First-principles data

Ti3O3N2 (space group Cmcm) by r²SCAN → orientationally averaged static dielectric constant ε(0) 36.3, average polar phonon energy 91 meV, ⟨ħω_ph⟩ 51 meV
Sc2Se3 (space group Fddd) by r²SCAN → orientationally averaged static dielectric constant ε(0) 20.5, average polar phonon energy 36 meV, ⟨ħω_ph⟩ 21 meV
ordered In₀.₂₅Ga₀.₇₅N (space group Cm) by r²SCAN → orientationally averaged static dielectric constant ε(0) 10.8, average polar phonon energy 84 meV, ⟨ħω_ph⟩ 49 meV
chalcopyrite silver aluminum telluride by r²SCAN → orientationally averaged static dielectric constant ε(0) 9.4, average polar phonon energy 30 meV, ⟨ħω_ph⟩ 18 meV
ordered In₀.₂₅Al₀.₇₅N (space group Cm) by r²SCAN → orientationally averaged static dielectric constant ε(0) 9.1, average polar phonon energy 98 meV, ⟨ħω_ph⟩ 59 meV